According to r²SCAN, La2Zn5Si3 (P-4m2) has a states at the Fermi level per eV per atom of its element (La 5d) of 0.61, a states at the Fermi level per eV per atom of its element (La 4f) of 0.089, a states at the Fermi level per eV per atom of its element (Zn 3d) of 0.009 and a states at the Fermi level per eV per atom of its element (Si 3p) of 0.24.